Simulation summary

- elpasolite Cs2F6GaK, +3% uniaxial strain along [001]: DFT-r2SCAN strain energy per atom 2.385 meV atom⁻¹, uniaxial stress (tension positive) 1.732 GPa
- AsAuPd4 in C2/m, #12: DFT-r2SCAN intraband plasma frequency 3.65 eV, r.m.s. Fermi speed 4.57 ×10⁵ m/s, ρ0λ product 17.9 ×10⁻¹⁶ Ω m², lowest plasma frequency ωp 2.89 eV, highest plasma frequency ωp in any direction 4.34 eV, product of resistivity and electron mean free path along the most favourable axis 13.3 ×10⁻¹⁶ Ω m²
- C2F6Na2O4Sb2 in C2/c, #15: DFT-r2SCAN average on-site force constant of Na 60 N/m, average on-site force constant of Sb 315 N/m, average on-site force constant of C 849 N/m, average on-site force constant of O 407 N/m, average on-site force constant of F 120 N/m
- monoclinic AlWO4(20-1)/tetragonal CuInSe2(101) stack: r2SCAN+rVV10 work of separation W_sep 0.775 J/m^2, shortest film–substrate distance 2.25 angstrom, interfacial dipole shift 0.351 eV